Crystal; Space group; System; Theory; Result
VFe2C; Pna21; -2.25% uniaxial strain along [100]; GGA-PBEsol; "longest distance from C to its first shell of neighbours 2.421 Å; mean transverse strain 0.824 %"
Sn4Ge10SiC; P1, triclinic; -1.5% biaxial strain in the (001) plane; r²SCAN; "longest distance from C to its first shell of neighbours 2.261 Å; strain normal to the (001) plane 1.060 %"
C8H6Br4; P-1, triclinic; at 6 GPa; HSE06+D3; "longest distance from C to its first shell of neighbours 1.470 Å; change in volume -25.06 %"